DFT results

A substitutional Al impurity at the Ge site (Al_Ge) (4-fold site) in a sheet of Ge2Te3 (6.25% Al doping) was studied in r2SCAN meta-GGA, where its height difference Δz between the highest and lowest atoms equals 3.791 Å, its mean distance between the dopant and its 4 nearest neighbours equals 2.561 Å and its areal strain based on area per atom equals -0.281 %. The neutral Bi vacancy (V_Bi) in a sheet of BiRhBr6 (calculated in a cell of 32 atoms) was studied in r2SCAN meta-GGA, where its height difference Δz between the highest and lowest atoms equals 2.987 Å, its mean outward relaxation of the nearest neighbours around the defect equals -0.187 Å and its largest displacement magnitude among host-lattice atoms equals 0.234 Å.